1. tetragonal manganese selenogallate (space group I-42m): SevenNet-0 (machine-learned potential) unit cell volume 357.7 Å³, number of formula units Z 2
2. hexagonal titanium digermanide (space group P6222): LAK unit cell volume (9 atoms) 145.7 Å³